Simulation summary

vacancy-ordered double perovskite Rb$_2$TeCl$_6$ (Fm-3m, cubic) was studied in r2SCAN+rVV10, where its gap slope with pressure equals -111 meV/GPa, its calculated gap slope with log volume equals 2.00 eV, its calculated least direct gap slope with log volume equals 1.13 eV and its hydrostatic bulk modulus equals 17.9 GPa.
Within r2SCAN+rVV10, Hg2In4P5Se (Cm) is found to have an energy of formation of -0.19 eV per atom.
Ba1 O8 S2 Sr1 (R-3, rhombohedral) was studied in r2SCAN+D3(BJ) (remark: without LO-TO splitting), where its top optical phonon equals 1171 cm⁻¹.
Within r2SCAN, FeNi6Pt5 (Immm) is found to have an elastic constant (C11) of 317 GPa, an elastic constant (C12) of 188 GPa, an elastic constant (C13) of 186 GPa, an elastic constant (C22) of 282 GPa, an elastic constant (C23) of 183 GPa and an elastic constant (C33) of 326 GPa.